Computed values

Formula	Symmetry	Functional	Remark	Result
CuAuIn2Se4	I-42m	r2SCAN with spin–orbit coupling	The undoped crystal's own electrons and holes change the coefficient by 10 μV/K or more up to 10¹⁹ per cm³ at 300 K, up to 10²⁰ at 600 K and up to 10²⁰ at 900 K, and the second set's often at heavier doping and lower temperature too. Those values, of which some even have their sign reversed, hang on the gap, and on giving electrons and holes the same relaxation time. r2SCAN usually makes a gap too narrow. HSE06 gives these bands a gap of 0.22 eV	σ/τ (undoped, 300 K) 0.92 ×10¹⁸ per Ω m s; σ/τ (undoped, 600 K) 2.5 ×10¹⁸ per Ω m s; σ/τ (undoped, 900 K) 4.5 ×10¹⁸ per Ω m s
CuAl3P2Se2	P-4m2	r2SCAN with spin–orbit coupling	The undoped crystal's own electrons and holes change the coefficient by 10 μV/K or more up to 10¹⁸ per cm³ at 900 K, and the second set's often at heavier doping and lower temperature too. Those values hang on the gap, and on giving electrons and holes the same relaxation time. r2SCAN usually makes a gap too narrow. HSE06 gives these bands a gap of 1.87 eV	undoped electrical conductivity over relaxation time along the a axis at 600 K 0.00020 ×10¹⁸ per Ω m s; undoped electrical conductivity over relaxation time along the a axis at 900 K 0.016 ×10¹⁸ per Ω m s; intrinsic c-axis conductivity per unit relaxation time (σc/τ) at T = 600 K 3.2e-05 ×10¹⁸ per Ω m s; intrinsic c-axis conductivity per unit relaxation time (σc/τ) at T = 900 K 0.0035 ×10¹⁸ per Ω m s
anti-K2NiF4-type Ba₄Sb₂O	-	HSE06 with spin–orbit coupling	-	undoped electrical conductivity over relaxation time along the a axis at 600 K 0.00046 ×10¹⁸ per Ω m s; undoped electrical conductivity over relaxation time along the a axis at 900 K 0.017 ×10¹⁸ per Ω m s; intrinsic c-axis conductivity per unit relaxation time (σc/τ) at T = 600 K 7.2e-05 ×10¹⁸ per Ω m s; intrinsic c-axis conductivity per unit relaxation time (σc/τ) at T = 900 K 0.0029 ×10¹⁸ per Ω m s
BPSe₄	I4̄, tetragonal	HSE06 with spin–orbit coupling	-	σ/τ (undoped, 900 K) 2.2e-05 ×10¹⁸ per Ω m s
Zn₂Sn₂AsP₃	C2, monoclinic	HSE06 with spin–orbit coupling	-	σ/τ (undoped, 900 K) 0.00092 ×10¹⁸ per Ω m s
ordered W₀.₅Mo₀.₅Se₂	Cmm2, orthorhombic	r2SCAN with spin–orbit coupling	The undoped crystal's own electrons and holes change the coefficient by 10 μV/K or more up to 10¹⁸ per cm³ at 900 K, and the second set's often at heavier doping and lower temperature too. Those values hang on the gap, and on giving electrons and holes the same relaxation time. r2SCAN usually makes a gap too narrow. HSE06 gives these bands a gap of 1.43 eV	undoped electrical conductivity over relaxation time along the a axis at 600 K 0.00024 ×10¹⁸ per Ω m s; undoped electrical conductivity over relaxation time along the a axis at 900 K 0.015 ×10¹⁸ per Ω m s; intrinsic b-axis conductivity per unit relaxation time (σb/τ) at T = 600 K 0.00023 ×10¹⁸ per Ω m s; intrinsic b-axis conductivity per unit relaxation time (σb/τ) at T = 900 K 0.013 ×10¹⁸ per Ω m s; intrinsic c-axis conductivity per unit relaxation time (σc/τ) at T = 600 K 0.00021 ×10¹⁸ per Ω m s; intrinsic c-axis conductivity per unit relaxation time (σc/τ) at T = 900 K 0.015 ×10¹⁸ per Ω m s
Ba5Au2O8	I4/mmm	r2SCAN with spin–orbit coupling	-	undoped electrical conductivity over relaxation time along the a axis at 900 K 0.00031 ×10¹⁸ per Ω m s; intrinsic c-axis conductivity per unit relaxation time (σc/τ) at T = 900 K 0.00012 ×10¹⁸ per Ω m s
RhPO₄	Imma, orthorhombic	r2SCAN with spin–orbit coupling	The undoped crystal's own electrons and holes change the coefficient by 10 μV/K or more up to 10¹⁸ per cm³ at 900 K, and the second set's often at heavier doping and lower temperature too. Those values hang on the gap, and on giving electrons and holes the same relaxation time. r2SCAN usually makes a gap too narrow. HSE06 gives these bands a gap of 3.14 eV	σ/τ (undoped, 900 K) 0.0015 ×10¹⁸ per Ω m s